First-principles data

crystal & symmetry & system & functional & remark & result \\
\hline
orthorhombic Pt$_{3}$ZnO$_{6}$ & Cmmm & free holes & r²SCAN+SOC & The undoped crystal's own electrons and holes change the coefficient by 10 μV/K or more up to 10¹⁹ per cm³ at 600 K and up to 10²⁰ at 900 K, and the second set's often at heavier doping and lower temperature too. Those values hang on the gap, and on giving electrons and holes the same relaxation time. r2SCAN usually makes a gap too narrow. HSE06 gives these bands a gap of 1.12 eV & Seebeck coefficient at 900 K (doping 1e+18 per cm³) 225 μV/K; Seebeck coefficient at 900 K (doping 1e+19 per cm³) 241 μV/K; Seebeck coefficient at 900 K (doping 1e+20 per cm³) 285 μV/K; Seebeck coefficient at 900 K (doping 1e+21 per cm³) 123 μV/K \\
Y-Mn-Co compound YMnCo$_{4}$ & F$\bar{4}$3m, no. 216 & - & r²SCAN & - & density 7.53 g/cm³; energy above competing phases 32 meV/atom; cohesive energy 4.50 eV/atom; states at Fermi level 1.11 per eV per atom \\
monoclinic Au$_{5}$Hf & C2/m & - & r²SCAN & - & states at the Fermi level per eV per atom of its element (Hf 5d) 1.05; states at the Fermi level per eV per atom of its element (Au 5d) 0.10 \\
VPd3Au2 & Cmmm & on the lattice of TiPd3Au2 & GGA-PBEsol & without LO-TO splitting & top optical phonon 213 cm-1 \\